Simulation summary

At the r2SCAN meta-GGA level, V2WMn intermetallic (F-43m, No. 216) shows an energy above hull of 119 meV/atom, a cohesive energy of 5.17 eV/atom, a states at Fermi level of 0.56 per eV per atom, an unenhanced Sommerfeld coefficient of 5.28 mJ/(mol K²), a density of 10.61 g/cm³ and a formation energy with spin-orbit coupling of -0.028 eV/atom.

According to r2SCAN meta-GGA, Ca4Pd3Cu intermetallic (Pmm2, No. 25) has an energy above hull of 18 meV/atom, a cohesive energy of 3.62 eV/atom, a states at Fermi level of 0.36 per eV per atom, an unenhanced Sommerfeld coefficient of 6.72 mJ/(mol K²) and a density of 4.83 g/cm³.